| crystal | symmetry | system | method | remark | result |
|---|---|---|---|---|---|
| indium ejected from its lattice site in InAs under an applied strain of +0.7% | - | - | PBEsol with the dimer method | - | Ea (return) 0.435 eV |
| ordered CdTe0.5Se0.5 | P-4m2, No. 115 | - | RPBE | doubtful: it includes the strain energy of another functional's geometry | alloy formation enthalpy from the F-43m parent compounds CdTe and CdSe 12.88 meV/atom |
| tetragonal lanthanum carbide | I4/mmm, No. 139 | - | r2SCAN, quasi-harmonic to first order | - | mean linear thermal expansion coefficient at 300 K from r2SCAN 9.7 ppm/°C; r²SCAN mean coefficient of linear thermal expansion (CLTE) between 300 and 1000 K 10.7 ppm/°C; r2SCAN-calculated mean Grüneisen constant at 300 K 1.39 |
| WMoS4 | P-6m2 | +1% uniaxial strain along [11-20] | GFN1-xTB (tight binding) | doubtful: it relaxed to a cell whose proportions differ from the given one's by over 8%; without LO-TO splitting | highest Γ-point phonon frequency 442 cm⁻¹ |